DFT results

formula  symmetry  system  method  remark  result
GaAl7N8  Cm  Si on Ga's site, in the growth that favours it most  r2SCAN with HSE06 band edges  -  E_form at the VBM (q = +1) -2.81 eV; E_form at the VBM (q = 0) 2.36 eV; E_form at the VBM (q = -1) 8.17 eV
Mg2VN3  Cmc21  Dy on Mg's site, in the growth that favours it most  r2SCAN with HSE06 band edges  further charges may be stable  E_form at the VBM (q = +1) -1.51 eV; E_form at the VBM (q = 0) 1.07 eV
MgP2O6  C2/c  Cu on Mg's site, site 4c at 0.25 0.25 0, in the growth that favours it most  r2SCAN with HSE06 band edges  -  E_form at the VBM (q = -1) 4.86 eV
monoclinic PbTi3O7  P21/m  Vac(O), Wyckoff position 2e (0.83, 0.25, 0.94), at the chemical potential limit most favorable to the defect  r2SCAN with HSE06 band edges  further charges may be stable  E_form at the VBM (q = +2) -3.31 eV; E_form at the VBM (q = +1) -0.72 eV; E_form at the VBM (q = 0) 1.78 eV
monoclinic Ba4Ga2O7  P21/c  K(Ba), Wyckoff position 4e (0.25, 0.55, 0.79), at the chemical potential limit most favorable to the defect  r2SCAN with HSE06 band edges  -  E_form at the VBM (q = +1) 1.16 eV; E_form at the VBM (q = -1) 2.08 eV
rhombohedral HgCdO2  R-3m  Vac(Cd), in equilibrium with the host's decomposition products  r2SCAN with HSE06 band edges  further charges may be stable  E_form at the VBM (q = 0) 4.96 eV; E_form at the VBM (q = -2) 6.54 eV
anti-Ruddlesden–Popper Ca4Bi2O  -  Vac(Ca), Wyckoff position 4c at (0, 0.5, 0), growth conditions giving the defect its lowest formation energy  r2SCAN+rVV10 with HSE06 band edges  -  E_form at the VBM (q = 0) 1.70 eV; E_form at the VBM (q = -1) 1.70 eV; E_form at the VBM (q = -2) 1.74 eV
tetragonal Sc2WO6  P42/mnm  C(O), lattice site 8j, frac. coords. 0.31 0.31 0.35, grown under conditions where the defect forms most readily  r2SCAN with HSE06 band edges  further charges may be stable  E_form at the VBM (q = -2) 10.11 eV
h-BN  -  Ta(i), at the allowed chemical potentials that minimize its formation energy  r2SCAN+rVV10 with HSE06 band edges  -  E_form at the VBM (q = +3) 2.37 eV; E_form at the VBM (q = +2) 1.94 eV; E_form at the VBM (q = +1) 3.92 eV; E_form at the VBM (q = 0) 6.91 eV; E_form at the VBM (q = -1) 11.44 eV
monoclinic Au2(Se2O5)(SeO3)2  C2/c  Cl(O), at (0.13, 0.05, 0.75), Wyckoff 8f, μ_i from equilibrium with the crystal's decomposition phases  r2SCAN with HSE06 band edges  further charges may be stable  E_form at the VBM (q = -1) 5.05 eV
tetragonal SrCaSe2  P4/nmm  Tm(Ca), at the allowed chemical potentials that minimize its formation energy  r2SCAN+rVV10 with HSE06 band edges  further charges may be stable  E_form at the VBM (q = +1) -2.49 eV; E_form at the VBM (q = 0) 0.46 eV
orthorhombic In2TiO5  Pnma  Ti(In), Wyckoff position 4c at (0.17, 0.25, 0.74), growth conditions giving the defect its lowest formation energy  r2SCAN with HSE06 band edges  further charges may be stable  E_form at the VBM (q = +1) -2.60 eV; E_form at the VBM (q = 0) 0.46 eV